Simulation summary

We ran DFT (r2SCAN) on Sc8MgC5 in C2/m and found that its energy above the hull (EAH) is 26 meV/atom, its cohesive energy (E_coh) is 5.69 eV atom⁻¹, its electronic density of states at the Fermi level N(EF) is 0.39 per eV per atom, its unrenormalised electronic heat capacity coefficient is 13.0 mJ/(mol K²) and its density is 3.13 g/cm3.
We ran r²SCAN+rVV10 on Ag2GaGeTe4 in I-4 and found that its energy above the hull (EAH) is 75 meV/atom, its cohesive energy (E_coh) is 3.04 eV atom⁻¹, its electronic density of states at the Fermi level N(EF) is 0.64 per eV per atom, its unrenormalised electronic heat capacity coefficient is 12.00 mJ/(mol K²), its density is 5.77 g/cm3 and its E_form (SOC) is -0.103 eV atom⁻¹.
We ran r²SCAN+U on Na4FePtO6 in C2 and found that its Cv(50 K) is 28 J/(mol K), its Cv(100 K) is 96 J/(mol K), its Cv(200 K) is 198 J/(mol K), its Cv(298 K) is 244 J/(mol K), its Cv(600 K) is 283 J/(mol K) and its Cv(1000 K) is 294 J/(mol K).
When FeRh2S4 in P-1 is calculated with PBEsol+DMFT, the Sommerfeld coefficient γ is 21.385 mJ/(mol K²).
When NiGaP in F-43m is calculated with PBEsol+DMFT, the Sommerfeld coefficient γ is 2.262 mJ/(mol K²).
When Sc3RuB7 in Cmcm is calculated with DFT (r2SCAN), the energy above the hull (EAH) is 23 meV/atom, the cohesive energy (E_coh) is 6.44 eV atom⁻¹, the electronic density of states at the Fermi level N(EF) is 0.28 per eV per atom, the unrenormalised electronic heat capacity coefficient is 7.3 mJ/(mol K²) and the density is 4.63 g/cm3.
When ScNbB3 in Cmcm is calculated with DFT (r2SCAN), the energy above the hull (EAH) is 26 meV/atom, the cohesive energy (E_coh) is 6.67 eV atom⁻¹, the electronic density of states at the Fermi level N(EF) is 0.29 per eV per atom, the unrenormalised electronic heat capacity coefficient is 3.40 mJ/(mol K²) and the density is 5.38 g/cm3.
We ran PBEsol+DMFT on NbS in P63/mmc (started as wurtzite) and found that its Sommerfeld coefficient γ is 6.006 mJ/(mol K²).
We ran PBEsol+DMFT on CrFe3Ir4 in I4/mmm and found that its Sommerfeld coefficient γ is 53.336 mJ/(mol K²).
When Ti2AuAl in P4/mmm is calculated with DFT (r2SCAN), the energy above the hull (EAH) is 71 meV/atom, the cohesive energy (E_coh) is 4.54 eV atom⁻¹, the electronic density of states at the Fermi level N(EF) is 0.55 per eV per atom, the unrenormalised electronic heat capacity coefficient is 5.20 mJ/(mol K²), the density is 8.02 g/cm3 and the E_form (SOC) is -0.466 eV atom⁻¹.
When Rh2Al8Ge in C2/m is calculated with DFT (r2SCAN), the energy above the hull (EAH) is 80 meV/atom, the cohesive energy (E_coh) is 4.39 eV atom⁻¹, the electronic density of states at the Fermi level N(EF) is 0.25 per eV per atom, the unrenormalised electronic heat capacity coefficient is 6.6 mJ/(mol K²) and the density is 4.82 g/cm3.
We ran r²SCAN+U on CaBi2FeO6 in R3 and found that its Cv(50 K) is 42 J/(mol K), its Cv(100 K) is 100 J/(mol K), its Cv(200 K) is 178 J/(mol K), its Cv(298 K) is 211 J/(mol K), its Cv(600 K) is 238 J/(mol K) and its Cv(1000 K) is 245 J/(mol K).
When SrLa8Ir5 in C2/m is calculated with DFT (r2SCAN), the energy above the hull (EAH) is 15 meV/atom, the cohesive energy (E_coh) is 5.59 eV atom⁻¹, the electronic density of states at the Fermi level N(EF) is 0.75 per eV per atom, the unrenormalised electronic heat capacity coefficient is 24.6 mJ/(mol K²), the density is 7.58 g/cm3 and the E_form (SOC) is -0.633 eV atom⁻¹.
When MgNi2RhB in P4/mmm is calculated with DFT (r2SCAN), the energy above the hull (EAH) is 50 meV/atom, the cohesive energy (E_coh) is 4.89 eV atom⁻¹, the electronic density of states at the Fermi level N(EF) is 0.07 per eV per atom, the unrenormalised electronic heat capacity coefficient is 0.85 mJ/(mol K²) and the density is 7.12 g/cm3.
When the Co2Al5 (11-20) surface in R-3m (film 6.9 angstroms in thickness) is calculated with PBEsol+DMFT, the Sommerfeld coefficient γ is 50.624 mJ/(mol K²).
We ran DFT (r2SCAN) on Ag-alloyed FeSn2 (Ag site fraction 3/8 on the Fe sublattice) and found that its volume change on formation from the elements is -7.85 %, its enthalpy of formation is 0.0690 eV/atom and its E(compound) − E(competing phases) is 0.072 eV/atom.